- orthorhombic Cu2SiTe3 (Imm2): r2SCAN+rVV10 magnetic moment per formula unit 0.00 μB
- monoclinic SrAgO2 (C2/m): r²SCAN net magnetic moment per formula unit 0.00 μB